compound	space group	method	isochoric heat capacity at 298 K from r2SCAN harmonic lattice dynamics [J/(mol K)]
ilmenite-type MgGeO$_3$	R-3, rhombohedral	r²SCAN, harmonic, at constant volume	87.5